ZnCuRhY3Mg3 (P-62m) | GAM (remark: doubtful: it includes the strain energy of another functional's geometry) | ΔE vs. P-6 order 2.034 meV atom⁻¹